Calculated properties

C14H13NO5 [P-1]; r²SCAN+rVV10; electrons per atom (filled shells, C 2p) 2.6; band centre from the valence band top (filled shells, C 2p) -5.05 eV; electrons per atom (filled shells, H 1s) 0.7; band centre from the valence band top (filled shells, H 1s) -5.30 eV; electrons per atom (filled shells, O 2p) 4.5; band centre from the valence band top (filled shells, O 2p) -3.81 eV
CaZn2P2 (10-11) surface [P-3m1], slab thickness = 12.3 Å; HSE06@PBE; surface electron affinity 3.47 eV
Zn0.125Cd0.875S0.625Te0.375/Cd0.875Mg0.125Se on Cd0.875Mg0.125Se(001); HSE06+SOC; electron barrier from the first layer into the second -0.139 eV; hole barrier from the first layer into the second 0.443 eV; theoretical first layer's gap 1.312 eV; theoretical second layer's gap 1.616 eV
BaIr2SnSb [P21/m]; r²SCAN; permittivity at 633 nm (ε1) -3.5; permittivity at 633 nm (ε2) 16
ZrTiV3Pt [R3m]; HSE03; density of states within about 0.2 eV of the Fermi level 0.681 states/eV per atom
Sc3As [Pnma]; r²SCAN; net moment 0.00 μB/atom
Ni6ZnIn [P4/mmm]; r²SCAN; reflectance (450 nm) 58 %; reflectance (550 nm) 66 %; reflectance (633 nm) 69 %; reflectance (650 nm) 68 %
C8H14CoO12 [P-1]; r²SCAN+U+rVV10; Curie Weiss temperature -0.31 K